DFT results

Calculations on Li2Ti6O13 in C2/m with r2SCAN meta-GGA yield a volume of the conventional unit cell of 520.0 Å³, a number of formula units Z of 2 and a volume per atom of 12.38 Å³.

Calculations on trigonal magnesium bromide in P-3m1, #164 with optB86b-vdW yield a volume of the conventional unit cell of 79.98 Å³ and a number of atoms in the cell of 3.

Calculations on orthorhombic Ga2AlN3 in Immm, #71 with DFT (PBEsol) yield a volume of the conventional unit cell of 108.6 Å³, a number of formula units Z of 2 and a volume per atom of 9.049 Å³.

With DFT (PBEsol), we obtain for cubic cesium cadmium bromide a volume of the conventional unit cell (Z = 1) of 164.9 Å³.